1. Zr₃VSe₈ (R-3m), nanosheet, 1-layer: rVV10 cleaving energy 0.4 J m-2
2. half-Heusler MnNiSb (F-43m): DFT (PBEsol) electrical resistivity at 300 K 9 micro-ohm cm [lab value: resistivity 60 μΩ cm (C1_b half-Heusler, approximate)]
3. CaC₂ (calcium dicarbide) (Immm): r2SCAN meta-GGA principal EFG component Vzz at the Ca site -1.38 ×10²¹ V/m², EFG asymmetry (Ca) 0.59, absolute value of eQV_zz/h at the calcium nucleus 1.36 MHz, highest nuclear quadrupole resonance frequency of calcium 0.281 MHz, principal EFG component Vzz at the C site -6.72 ×10²¹ V/m², EFG asymmetry (C) 0.02
4. CsNiNbO₂F₄ (C2): r2SCAN+U shifted to the HSE06 gap zero-frequency electronic refractive index 1.71, optical dielectric constant 2.94, 589 nm refractive index 1.74, long-wavelength Δn 0.141, optical birefringence at 589 nm 0.162, Abbe number 33